DFT results

DFT-r2SCAN run on B33 TiNi (Cmcm) finished: computed band gap = 0.00 eV [measured: TiNi (phase not stated): band gap 0 eV (metallic, no gap)]
r²SCAN+rVV10 run on CsRbKI3 (P21/m) finished: iodine 5p occupation number per atom = 5.8, I 5p-band center vs. VBM (occupied states) = -0.69 eV